Calculated properties

r²SCAN predicts that RbIrTaO$_6$ (space group #91) has a formation energy of -1.90 eV per atom.
r²SCAN predicts that NaB(OH)$_4$ (space group #19) has a r2SCAN gap without the coupling of 5.94 eV.
r²SCAN gives LaCuF$_5$ (space group #15) a volume of 16.1 Å³ per atom.
r²SCAN+rVV10 gives SrAg$_2$BiSb (space group #129) a resistivity times mean free path along worst axis of 205 ×10⁻¹⁶ Ω m².
HSE predicts that Sc$_4$AsSb$_2$Bi (space group #10) has a density of states within about 0.2 eV of the Fermi level of 0.102 states/eV per atom.
r²SCAN gives Zr3IrCoNiAl3 (space group P-62m) a volume of 16.2 Å³ per atom.
rVV10 predicts that CaCrBr$_5$Cl (space group #1) has a lowest optical phonon at the zone centre (negative if imaginary) of 34.57 cm⁻¹.
r²SCAN predicts that Ba(NH$_2$)$_2$ (space group #141) has a computed band gap of 2.54 eV.